First-principles data

orthorhombic CsPbBr3 (Pnma) | r2SCAN meta-GGA | cell volume (Z = 4): 769.6 Å³
triclinic CuCoAsO₅ (P-1, #2) | r2SCAN+U+rVV10 | cell volume V (16 atoms): 156.3 Å³ | volume per atom: 9.770 Å³
tetragonal CuGa₂AsSe₂ (I-4m2, #119) | r2SCAN+rVV10 | volume of the conventional unit cell (Z = 2): 262.7 Å³ | volume per atom: 21.89 Å³
trigonal BaNbV₂O₈ (P-3m1, #164) | r2SCAN+U | unit cell volume (12 atoms): 194.4 Å³
monoclinic Y₂CrN (C2/m, #12) | HSE06 hybrid DFT | cell volume V (Z = 2): 166.7 Å³
monoclinic NbMo (P2/m, #10) | DFT (PBEsol) | cell volume: 97.66 Å³ | number of atoms in the cell: 6
tetragonal MgCuP (P4/nmm, #129) | HSE06 hybrid DFT | unit cell volume (Z = 2): 90.84 Å³
monoclinic NaLiAu₂Pb₂Te₄ (P2, #3) | r2SCAN meta-GGA | unit cell volume: 310.5 Å³ | number of formula units Z: 1
tetragonal CuIr (P4/mmm, #123) | DFT (PBEsol) | unit-cell volume: 25.84 Å³ | number of formula units Z: 1
B2 TiCu (Pm-3m) | AM05 (remark: doubtful) | unit cell volume (Z = 1): 27.69 Å³
tetragonal Cr₂FeCoAl₈ (I4/mmm, #139) | HISS (remark: not the ground state; doubtful) | conventional cell volume (Z = 2): 321.8 Å³
hexagonal ZrIr₆Si₄ (P-6m2, #187) | r2SCAN meta-GGA | unit cell volume (11 atoms): 158.5 Å³
orthorhombic La₄GeSi₃ (Pmm2, #25) | r2SCAN meta-GGA | unit-cell volume: 209.5 Å³ | number of formula units Z: 1
triclinic BaAgPdF₆ (P1, #1) | r2SCAN meta-GGA | unit-cell volume: 128.2 Å³ | number of formula units Z: 1 | volume per atom: 14.25 Å³
orthorhombic Co₄HfZrSi₄ (Cmmm, #65) | SevenNet-0 (machine-learned potential) | unit-cell volume: 269.7 Å³ | number of atoms in the cell: 20
AlAs (P42/mnm) | PET-OMAD-S (machine-learned potential) | cell volume V (Z = 4): 192.0 Å³ | volume per atom: 24.00 Å³